amorphous Al94Zr6 oxynitride with 12% N
functional: r²SCAN+rVV10
remark: a learned potential made the glass
mean Z*_Al: 2.75 e
mean Z*_N: -2.20 e
mean Z*_O: -1.95 e
mean Z*_Zr: 4.46 e

BaTaRhO<sub>6</sub> (P312)
functional: DFT-PBEsol
compression modulus: 95 GPa

low quartz (silicon dioxide), Si-site P paired with O-site C (P<sub>Si</sub>–C<sub>O</sub>)
functional: PBE0
binding energy E<sub>b</sub> ((C<sub>O</sub>-P<sub>Si</sub>)<sup>×</sup> formed from C<sub>O</sub>′ + P<sub>Si</sub><sup>•</sup>, > 0 is attractive): 2.49 eV

1T-platinum ditelluride
functional: r²SCAN+rVV10
reflectance at 450 nm: 64 %
reflectance at 550 nm: 65 %
reflectance at 633 nm: 61 %
reflectance at 650 nm: 61 %

Co3Ni2Pt (C2)
functional: DFT-r2SCAN
magnetic moment: 1.25 μB per atom

Nb<sub>6</sub>Mo<sub>3</sub>Rh (P2<sub>1</sub>/m)
functional: DFT-r2SCAN
electronic DOS at the Fermi energy: 0.63 per eV per atom

Cs2NaUCl6 (Fm-3m)
functional: r²SCAN+U
compression modulus: 20 GPa

Sr<sub>2</sub>LuNbO<sub>6</sub> (C2/m)
functional: DFT-r2SCAN
ρ: 6.454 g/cm^3
⟨d<sub>NN</sub>⟩: 2.117 Å
a: 10.01 Å
length of lattice vector b: 5.811 Å
cell length c: 5.843 Å
lattice angle β of the conventional cell: 125.3 °

MnIr3 (Pm-3m)
functional: DFT-r2SCAN
remark: the crystal is unstable
ΔE for release of Mn(s): 0.70 eV per Mn atom

Sc<sub>2</sub>Zn<sub>3</sub>In<sub>3</sub> (Pm)
functional: DFT-r2SCAN
Sc 3d projected DOS at the Fermi level (states/eV per Sc atom): 0.66
Zn 3d projected DOS at the Fermi level (states/eV per Zn atom): 0.008
In 5s projected DOS at the Fermi level (states/eV per In atom): 0.040
In 5p projected DOS at the Fermi level (states/eV per In atom): 0.23

BaGe<sub>2</sub>S<sub>5</sub> (Fd-3m), hole transport
functional: HSE06 + spin-orbit coupling
absolute Seebeck coefficient S(T = 900 K) at doping level N = 1e+18 cm⁻³: 739 uV/K
absolute Seebeck coefficient S(T = 900 K) at doping level N = 1e+19 cm⁻³: 540 uV/K
absolute Seebeck coefficient S(T = 900 K) at doping level N = 1e+20 cm⁻³: 343 uV/K
absolute Seebeck coefficient S(T = 900 K) at doping level N = 1e+21 cm⁻³: 155 uV/K

CsRb<sub>2</sub>MnBr<sub>5</sub> (I4/mcm)
functional: r²SCAN+U+rVV10
magnetic moment: 0.00 μB per atom

LiBaBi (P4/nmm)
functional: DFT-r2SCAN
cell volume per atom: 32.7 Å³ per atom

molybdenum monoboride (MoB) (I4<sub>1</sub>/amd)
functional: DFT-r2SCAN
F<sub>vib</sub>(50 K): 73 meV/atom
F<sub>vib</sub>(100 K): 72 meV/atom
F<sub>vib</sub>(200 K): 66 meV/atom
F<sub>vib</sub>(298 K): 53 meV/atom
F<sub>vib</sub>(600 K): -23 meV/atom
F<sub>vib</sub>(1000 K): -178 meV/atom

β-PbO (Pbcm), O vacancy
functional: r²SCAN+rVV10 with HSE06 band edges
remark: further charges may be stable
E<sub>ZPL</sub> (hole capture, initial charge 0): 1.88 eV
relaxation energy for hole capture in charge state 0: 0.47 eV
mean phonon energy ħω for hole capture at q = 0: 33 meV
lower limit of the Huang-Rhys parameter for hole capture at q = 0: 14.1
classical NMP hole-capture barrier (initial charge state 0): 1.07 eV
vertical emission energy for radiative hole capture by the 0 state: 1.41 eV

C<sub>10</sub>H<sub>9</sub>Cl<sub>2</sub>NO<sub>3</sub> (P-1)
functional: r²SCAN+rVV10
formation energy relative to the convex hull: 227 meV/atom
cohesive energy (E<sub>coh</sub>): 4.91 eV/atom
ρ: 1.68 g/cm^3

C15H15FN4O4 (P-1)
functional: r²SCAN+rVV10
E<sub>f</sub>: -0.33 eV/atom

diamond-cubic carbon (Fd-3m), interstitial S diffusion, neutral
functional: DFT-r2SCAN
migration barrier in all three dimensions: 3.99 eV

C<sub>2</sub>H<sub>6</sub>N<sub>4</sub>NaO<sub>4</sub>P (C2/c)
functional: r²SCAN+rVV10
V<sub>zz</sub> at the Na nucleus: -0.84 ×10²¹ V/m²
(V<sub>xx</sub> − V<sub>yy</sub>)/V<sub>zz</sub> at the Na site: 0.56
absolute value of eQV_zz/h at the sodium nucleus: 2.10 MHz
highest Na NQR frequency: 1.10 MHz
V<sub>zz</sub> at the C nucleus: 2.92 ×10²¹ V/m²
(V<sub>xx</sub> − V<sub>yy</sub>)/V<sub>zz</sub> at the C site: 0.27

Fe12NiGe3 (Pm-3m)
functional: DFT-r2SCAN
plasma energy ħω_p: 4.78 eV
rms electron group velocity at E<sub>F</sub>: 4.02 ×10⁵ m/s
product of electrical resistivity ρ and carrier mean free path λ: 12.0 ×10⁻¹⁶ Ω m²
transport spin polarization P<sub>t</sub>: 83 %

Mg<sub>3</sub>GeTe<sub>4</sub> (I-42m)
functional: r²SCAN and r²SCAN+rVV10
largest component of the Pockels tensor: 0.62 pm/V
max. electro-optic FOM (n³r): 10.2 pm/V
maximum electro-optic figure of merit n³r/ε (ε along the field): 1.02 pm/V

Cs<sub>2</sub>TlCl<sub>5</sub> (I4mm)
functional: DFT-HSE06
theoretical VBM–CBM gap: 3.62 eV

C22H14N2O2S (C2/c), +1.6% biaxial strain in the (100) plane, other dimensions held
functional: r²SCAN+D4
theoretical VBM–CBM gap: 1.85 eV

NiRu<sub>3</sub>P<sub>4</sub> (Pm)
functional: DFT-r2SCAN
cell volume per atom: 13.3 Å³ per atom

HgZn5S4Se2 (P3m1)
functional: DFT-PBEsol
minimum optical phonon frequency ω<sub>min</sub> at the Γ point (imaginary modes negative): 25.16 cm^-1

CoPt, (10-10)-oriented slab, ~9 Å thick, outermost Pt replaced by Pd
functional: DFT-r2SCAN
magnetic moment: 1.19 μB per atom

Pd<sub>3</sub>Zn (Pm-3m)
functional: DFT-r2SCAN
⟨q<sub>Bader</sub>⟩(Pd): -0.19 e
⟨q<sub>Bader</sub>⟩(Zn): 0.58 e

CsK<sub>3</sub>Bi<sub>2</sub>O<sub>5</sub> (Cm)
functional: r²SCAN shifted to the HSE06 gap
absorption threshold for vertical transitions at α = 1 μm⁻¹: 4.21 eV
theoretical absorption onset energy minus bandgap: 0.26 eV
absorption threshold for vertical transitions at α = 10 μm⁻¹: 4.29 eV
α at 589 nm (direct transitions only): 0.00 per μm
theoretical maximum power conversion efficiency of a 0.5 μm thick solar cell from direct absorption: 0.0 %

CaIn<sub>2</sub>F<sub>8</sub> (C2/m)
functional: DFT-r2SCAN
m<sub>h</sub>* at 9° from [101]: 8.1 m₀
m<sub>h</sub>* at 18° from [10−1]: 14 m₀
b-axis hole mass m<sub>h</sub>,b: 14 m₀

Cd4As2Br3 (Pa-3)
functional: MS2
E<sub>f</sub>: -0.47 eV/atom

NaTl<sub>2</sub>TiCl<sub>6</sub> (P-1)
functional: r²SCAN+U+rVV10
barycentre of the filled part of the Cl 3p band referenced to the valence band edge E<sub>v</sub>: -3.05 eV

(SiO<sub>2</sub>)<sub>0.601</sub>(Y<sub>2</sub>O<sub>3</sub>)<sub>0.182</sub>(Al<sub>2</sub>O<sub>3</sub>)<sub>0.168</sub>(B<sub>2</sub>O<sub>3</sub>)<sub>0.049</sub> glass
functional: r²SCAN+rVV10
remark: a learned potential made the glass
mass density: 3.31 g/cm^3